| Formula | Symmetry | Case | Theory | Result |
|---|---|---|---|---|
| Sc3ZnAl2 | P4/mmm | +3% biaxial strain in the (110) plane, other dimensions held | HSEsol | lowest zone-centre optic mode frequency (negative when imaginary) 111.7 cm^-1 |
| RhAl3 | Pmmn | - | GGA-PBEsol | lowest zone-centre optic mode frequency (negative when imaginary) 121.0 cm^-1; EPC constant λ 0.122; electronic MFP λe (T = 300 K) 24.74 nm |
| ω-Ti | - | uniaxially strained by -1.2% along [1-100] | GGA-PBEsol | lowest zone-centre optic mode frequency (negative when imaginary) 136.6 cm^-1 |
| BeHg4STe4 | Imm2 | - | GGA-PBEsol | lowest zone-centre optic mode frequency (negative when imaginary) -149.9 cm^-1 |
| ZrSi2CGe2 | Imm2 | - | PET-MAD-S 1.6 (machine-learned potential) | lowest zone-centre optic mode frequency (negative when imaginary) 74.79 cm^-1 |
| HfSnSe2Te2 | P-3m1 | uniaxially strained by -1.2% along [0001] | r2SCAN+D3(BJ) | lowest zone-centre optic mode frequency (negative when imaginary) 23.38 cm^-1 |
| MgHfO3 | R-3 | - | r²SCAN | lowest zone-centre optic mode frequency (negative when imaginary) 131.1 cm^-1; lattice thermal conductivity at 300 K, averaged over x, y and z 9.364 W/(m·K); lattice thermal conductivity κ⊥ (normal to c) at 300 K 9.516 W/(m·K); isotropic average of the lattice thermal conductivity tensor at 300 K in the absence of isotopic disorder 9.424 W/(m·K) |
| Al2Hf2O7 | C2/m | - | HSE | lowest zone-centre optic mode frequency (negative when imaginary) -78.61 cm^-1 |
| Ag4ZnCuAl2 | Cmmm | lattice fixed to that of Pd4ZnCuAl2 | HSE | lowest zone-centre optic mode frequency (negative when imaginary) -64.97 cm^-1 |
| PdCu2 | P-3m1 | - | GGA-PBEsol | lowest zone-centre optic mode frequency (negative when imaginary) 94.10 cm^-1 |
| RhAgCu2 | Fm-3m | - | GGA-PBEsol | lowest zone-centre optic mode frequency (negative when imaginary) 161.0 cm^-1 |
| CdLa3O | Pm-3m | +1% uniaxial strain along [110] | HSE | lowest zone-centre optic mode frequency (negative when imaginary) 73.47 cm^-1 |
| CaGeO3 perovskite | Pnma | - | r2SCAN+D3(BJ) | lowest zone-centre optic mode frequency (negative when imaginary) 151.8 cm^-1; ⟨ε∞⟩ 4.046; isotropically averaged refractive index n(λ → ∞) 2.011 |
| RbSnBi | P63mc | - | N12 | lowest zone-centre optic mode frequency (negative when imaginary) 25.05 cm^-1 |
| Ga2AlB3N2P4 | Cm | - | HSE | lowest zone-centre optic mode frequency (negative when imaginary) 97.43 cm^-1 |
| RuTeSe | P2/m | - | PET-OMat-S (machine-learned potential) | lowest zone-centre optic mode frequency (negative when imaginary) 108.0 cm^-1 |
| SrCaPd2Si2 | P4mm | - | PET-OMat-S (machine-learned potential) | lowest zone-centre optic mode frequency (negative when imaginary) 87.60 cm^-1 |
| TiRh5 | Cmmm | -2% uniaxial strain along [001] | HSE | lowest zone-centre optic mode frequency (negative when imaginary) 132.6 cm^-1 |
| In4BPSb4 | R3m | - | SevenNet-l3i5 (machine-learned potential) | lowest zone-centre optic mode frequency (negative when imaginary) 22.01 cm^-1 |
| Ag3AuTeSe | R3 | (0001) plane strained biaxially by +0.8% | GGA-PBEsol | lowest zone-centre optic mode frequency (negative when imaginary) 47.24 cm^-1 |
| Pb2MgCrO6 | I4/m | - | HSE | lowest zone-centre optic mode frequency (negative when imaginary) -62.27 cm^-1 |
| AuInTe2 | P1 | +0.8% biaxial strain in the (001) plane | r²SCAN | lowest zone-centre optic mode frequency (negative when imaginary) 20.74 cm^-1 |
| Sc2VAlN | P4/mmm | - | MACE-MPA-0 (machine-learned potential) | lowest zone-centre optic mode frequency (negative when imaginary) 152.7 cm^-1 |
| Zn3S2Se | P31m | - | GGA-PBEsol | lowest zone-centre optic mode frequency (negative when imaginary) 62.29 cm^-1; lattice thermal conductivity at 300 K, averaged over x, y and z 17.39 W/(m·K); lattice thermal conductivity κ⊥ (normal to c) at 300 K 17.72 W/(m·K); isotropic average of the lattice thermal conductivity tensor at 300 K in the absence of isotopic disorder 18.22 W/(m·K) |